formula  space group  theory  result
hexagonal Hf3Ti2SnB8 (hafnium titanium tin boride)  P-6m2, No. 187  r²SCAN  conventional cell volume 152.6 Å³; number of formula units Z 1
hexagonal MgBaBO3F  P-6, No. 174  r²SCAN  conventional cell volume 94.36 Å³; number of formula units Z 1; volume per atom 13.48 Å³